DFT results

SevenNet-0 (machine-learned potential) gives Cs<sub>6</sub>AgAuO<sub>2</sub> (space group P-6m2, no. 187) (remark: without LO-TO splitting) a highest zone-center phonon frequency of 286 cm-1. DFT (r2SCAN) predicts that Cs2BeF4 (space group P21/c) has a formation energy of -3.29 eV/atom. PET-MAD-S 1.6 (machine-learned potential) gives Au2SnSb (space group P4/mmm) (+0.8% uniaxial strain along [110]) an energy relative to the unstrained cell of 0.458 meV/atom and a uniaxial stress, positive in tension of 0.829 GPa. PET-OMat-S (machine-learned potential) predicts that Pb<sub>2</sub>SnZn<sub>2</sub>Se<sub>5</sub> (space group I4mm, no. 107) has a volume of 26.4 Å³/atom. r2SCAN shifted to the HSE06 gap predicts that Cs<sub>4</sub>K<sub>3</sub>NaF<sub>8</sub> (space group R-3m, no. 166) has a refractive index at long wavelengths of 1.48, an electronic permittivity of 2.19, a refractive index at 589 nm of 1.49, a birefringence at long wavelengths of 0.007, a birefringence at 589 nm of 0.007 and a Abbe number of 80. DFT (r2SCAN) predicts that CaMn6AlGe5 (space group Cm) has a states at the Fermi level of 0.40 per eV per atom. r2SCAN with HSE06 band edges gives a N substitutional on S in hexagonal gallium sesquisulfide (6a site at (0.0, 0.35, 0.87)) (remark: further charges may be stable) an emission width at 300 K (electron capture at charge 0) of 0.43 eV. r2SCAN+rVV10 predicts that Cs2HgIn2Cl6 (space group P-1) has an electrons per atom (filled shells, Cs 5p) of 6.0, a band centre from the valence band top (filled shells, Cs 5p) of -7.19 eV, an electrons per atom (filled shells, Hg 5d) of 10, a band centre from the valence band top (filled shells, Hg 5d) of -3.98 eV, an electrons per atom (filled shells, In 5s) of 1.0 and a band centre from the valence band top (filled shells, In 5s) of -5.26 eV.